[PET-MAD-S 1.6 (machine-learned potential)] cubic Cs3PoF (space group Pm-3m): enthalpy of formation = -1.87 eV atom⁻¹
[r²SCAN+rVV10] orthorhombic CoNiB (space group Fmmm): enthalpy of formation = -0.23 eV atom⁻¹
[DFT (r2SCAN)] orthorhombic PrGeH (space group Cmcm): enthalpy of formation = -0.84 eV atom⁻¹
[DFT (r2SCAN)] orthorhombic Y5Hf (space group Cmmm): enthalpy of formation = 0.16 eV atom⁻¹
[hybrid DFT (HSE06)] rhombohedral NaCa2InBr6 (space group R3): enthalpy of formation = -1.85 eV atom⁻¹
[DFT (r2SCAN)] monoclinic TbCuS2 (space group P21/c): enthalpy of formation = -1.62 eV atom⁻¹
[DFT (r2SCAN)] SrPtO3 (space group R-3): enthalpy of formation = -1.62 eV atom⁻¹
[SevenNet-l3i5 (machine-learned potential)] Zn2Ga2O5 (space group R3m): enthalpy of formation = -1.63 eV atom⁻¹
[r²SCAN+U] triclinic Hg2CoMoO6 (space group P1): enthalpy of formation = -1.21 eV atom⁻¹
[DFT (r2SCAN)] orthorhombic MoPt2Cu (space group Pmmm): enthalpy of formation = -0.24 eV atom⁻¹
[DFT (r2SCAN)] monoclinic YMgAu4 (space group C2/m): enthalpy of formation = -0.68 eV atom⁻¹
[DFT (r2SCAN)] NiIr (space group Cm): enthalpy of formation = 0.05 eV atom⁻¹